First-principles data

formula, space group, method, result
ordered Nb3In0.5Ga0.5, "Pm-3, cubic", r2SCAN meta-GGA, cell volume 143.5 Å³; number of atoms in the cell 8
PbO, "P213, cubic", r2SCAN+rVV10, unit-cell volume (8 atoms) 151.8 Å³